First-principles data

- Nb5Cr4 (I4/mmm, tetragonal): SevenNet-0 (machine-learned potential) unit cell volume (Z = 2) 279.2 Å³
- LaRhGe3 (I4mm): PET-OMat-S (machine-learned potential) cell volume (Z = 2) 202.7 Å³
- Heusler VNi2Al: HSE06 unit cell volume (Z = 4) 189.3 Å³
- Ni6SiSe2 (I4mm, tetragonal): PBEsol unit cell volume (18 atoms) 226.4 Å³, volume per atom 12.58 Å³
- rock-salt HfN: PET-OMAD-S (machine-learned potential) unit cell volume (Z = 4) 90.95 Å³
- RbLiWO4 (I-4, tetragonal): r2SCAN cell volume 262.2 Å³, number of atoms in the cell 14
- CsPb2Cl4F (I4/mcm, tetragonal): r2SCAN+rVV10 volume of the unit cell 893.8 Å³, number of formula units Z 4
- B1 YN: RPBE cell volume V (Z = 4) 120.6 Å³, volume per atom 15.07 Å³